Calculated properties

MgCuZn2O4 (Cm) was studied in GGA-PBEsol, where its unit cell volume equals 187.8 Å³ and its number of formula units Z equals 2.
ordered Cs₀.₅Na₂.₅As (Immm) was studied in GGA-PBEsol, where its unit cell volume (16 atoms) equals 516.9 Å³ and its volume per atom equals 32.31 Å³.
Within GGA-PBEsol, TaZrNb₂W₂ (Pmma) is found to have a unit cell volume of 218.8 Å³ and a number of formula units Z of 2.
Ga₂Te₃ (Cc) was studied in GGA-PBEsol, where its unit cell volume equals 608.8 Å³ and its number of formula units Z equals 4.
C₄H₈N₂O₂Te (P1̄) was studied in r2SCAN+D4, where its unit cell volume equals 349.0 Å³, its number of formula units Z equals 2 and its volume per atom equals 10.26 Å³.
chalcopyrite ZnGeAs2 (I-42d) was studied in GGA-PBEsol, where its unit cell volume (Z = 4) equals 357.7 Å³ and its volume per atom equals 22.36 Å³.
CsLiCeBr₆ (P3̄1c) was studied in r2SCAN+rVV10, where its unit cell volume (Z = 2) equals 701.3 Å³.
TiNbO₄ (I4̄m2) was studied in DFT-LDA (remark: doubtful), where its unit cell volume (Z = 2) equals 141.6 Å³ and its volume per atom equals 11.80 Å³.
Ba3SnO4 (I4/mmm) was studied in HSE, where its unit cell volume (16 atoms) equals 315.2 Å³.
TlHoGeBr₆ (P312) was studied in r2SCAN+rVV10, where its unit cell volume equals 310.1 Å³ and its number of formula units Z equals 1.
Within GFN1-xTB (tight binding), GaAl₂P₂As (P3m1) is found to have a unit cell volume of 131.3 Å³, a number of formula units Z of 1 and a volume per atom of 21.88 Å³.
Within r2SCAN+rVV10, ScTiNi₂ (P4/mmm) is found to have a unit cell volume (4 atoms) of 57.73 Å³.
Within r²SCAN, Ag₄IrO₄ (I4/m) is found to have a unit cell volume of 246.4 Å³ and a number of atoms in the cell of 18.
Zr3Sc3Ru2Au4 (I4/mmm) was studied in r²SCAN, where its unit cell volume equals 448.8 Å³, its number of atoms in the cell equals 24 and its volume per atom equals 18.70 Å³.
Within rVV10, Ga2Sc2Se3Te3 (P2/m) is found to have a unit cell volume of 273.7 Å³ and a number of formula units Z of 1.
LuTaO₄ (P2/c) was studied in GGA-PBEsol, where its unit cell volume equals 140.9 Å³, its number of atoms in the cell equals 12 and its volume per atom equals 11.74 Å³.
Within r²SCAN, Sc₁₂Fe₆Al (Im3̄) is found to have a unit cell volume (38 atoms) of 745.6 Å³ and a volume per atom of 19.62 Å³.
Within r2SCAN+D3(BJ)-ATM+SOC, NbAl₄ (I4/m) is found to have a unit cell volume of 158.4 Å³ and a number of formula units Z of 2.
YRhNiB₂C (I4̄m2) was studied in DFT-LDA, where its unit cell volume (Z = 2) equals 132.6 Å³.
gamma-SeO₂ was studied in PET-OMat-S+D3(BJ) (machine-learned potential), where its unit cell volume (Z = 8) equals 350.2 Å³ and its volume per atom equals 14.59 Å³.
HfZrIr2 (Cmcm) was studied in r²SCAN, where its unit cell volume (16 atoms) equals 288.8 Å³.
Sc5PSe4 (I4/m) was studied in GGA-PBEsol, where its unit cell volume (20 atoms) equals 387.5 Å³ and its volume per atom equals 19.38 Å³.
Within r2SCAN+rVV10, Ru3Al2Si (Cmmm) is found to have a unit cell volume of 153.6 Å³, a number of atoms in the cell of 12 and a volume per atom of 12.80 Å³.
Ti₇NbC₄ (R3m) was studied in GFN1-xTB (tight binding), where its unit cell volume (hexagonal axes) equals 430.9 Å³ and its number of atoms in the cell equals 36.
YPdAuIn (F4̄3m) was studied in SevenNet-0 (machine-learned potential), where its unit cell volume (Z = 4) equals 330.5 Å³ and its volume per atom equals 20.66 Å³.
CrOCl (Pmmn) was studied in r2SCAN+U+rVV10, where its unit cell volume (Z = 2) equals 94.86 Å³ and its volume per atom equals 15.81 Å³.
Within GGA-PBEsol, PtGa₄ (Ccce) is found to have a unit cell volume (Z = 4) of 354.0 Å³.
Within r²SCAN, Zn₃CdSe₄ (Amm2) is found to have a unit cell volume of 406.9 Å³ and a number of formula units Z of 2.
Within r²SCAN, Ba₂SrWO₆ (C2/m) is found to have a unit cell volume of 317.0 Å³ and a number of formula units Z of 2.
Within PET-OMAD-S+D3(BJ) (machine-learned potential), Al₅PSb₄ (R3m) is found to have a unit cell volume (hexagonal axes) of 791.2 Å³ and a number of formula units Z of 3.
Within r2SCAN+rVV10, In7GaSb8 (F-43m) is found to have a unit cell volume of 2168 Å³ and a number of formula units Z of 4.
Within MACE-MPA-0+D3(BJ) (machine-learned potential), MgZnO₂ (R3̄m) is found to have a unit cell volume (hexagonal axes) of 232.0 Å³ and a number of formula units Z of 6.